Calculated properties

| Formula | Space group | System | Functional | Remark | Result |
|---|---|---|---|---|---|
| SrZnCl4 | I4_1/a | - | r2SCAN+rVV10 | - | energy above the ground-state hull 0.0 meV atom⁻¹; atomization energy per atom 3.67 eV atom⁻¹; ρ 3.28 g/cm^3 |
| Ba2Sn3O8 | C2/m | hydrogen at an interstitial site | HSE06 | further charges may be stable | E(0/+) - E_VBM 3.81 eV; E_CBM - E(0/+) 0.05 eV; E(-/0) - E_VBM 3.85 eV; E_CBM - E(-/0) 0.01 eV |
| Cs2AgF4 | Cmce | - | r2SCAN | - | elastic modulus c44 19.7 GPa; elastic modulus c55 7.4 GPa; elastic modulus c66 7.4 GPa |
| Mg2CdZnS4 | Cm | - | PBEsol | - | bulk elastic modulus 62 GPa |
| Ba6AgAu2N | R3 | - | r2SCAN | - | 5p-projected electron count per Ba site in the occupied bands 6.0; occupied Ba 5p band centre relative to EF -14.28 eV; 4d-projected electron count per Ag site in the occupied bands 9.9; occupied Ag 4d band centre relative to EF -4.95 eV; 5d-projected electron count per Au site in the occupied bands 9.8; occupied Au 5d band centre relative to EF -4.75 eV |
| Bi3Pt3O11 | Pn-3 | - | r2SCAN | - | minimum Pt–O interatomic distance 1.99 Å; minimum Bi–O interatomic distance 2.25 Å |
| lead(II) tellurite | P4_1 | conduction electrons | r2SCAN with spin–orbit coupling | - | thermoelectric power (TEP) at room temperature with doping of 1e+18 per cubic centimetre -578 uV/K; thermoelectric power (TEP) at room temperature with doping of 1e+19 per cubic centimetre -382 uV/K; thermoelectric power (TEP) at room temperature with doping of 1e+20 per cubic centimetre -202 uV/K; thermoelectric power (TEP) at room temperature with doping of 1e+21 per cubic centimetre -63 uV/K |
| C14H18Cl2N2Pd | P-1 | - | r2SCAN+rVV10 | - | 2p-projected electron count per N site in the occupied bands 3.6; centre of gravity of the occupied N 2p states with respect to the top of the valence band -5.26 eV; 1s-projected electron count per H site in the occupied bands 0.7; centre of gravity of the occupied H 1s states with respect to the top of the valence band -5.21 eV; 4d-projected electron count per Pd site in the occupied bands 8.7; centre of gravity of the occupied Pd 4d states with respect to the top of the valence band -1.41 eV |